Crystal	Symmetry	Theory	Result
AgCu2O4	Imma	MACE-MPA-0 (machine-learned potential)	unit cell volume (28 atoms) 367.3 Å³
Si-III	-	PET-OMat-S (machine-learned potential)	cell volume 294.7 Å³; number of atoms in the cell 16
CoNi2Pt12	I4/m, #87	PBEsol	unit cell volume 426.8 Å³; number of formula units Z 2
Pb6SSeTe4	C2/m, #12	LDA	unit cell volume (24 atoms) 715.8 Å³